Task: estimate the DFT-r2SCAN result for Lu₂S₃ (lutetium sesquisulfide) (space group Pnma) (-1% axial strain in the [001] direction).
Answer: longest distance from S to its first shell of neighbours 2.804 Å and mean transverse strain 0.273 %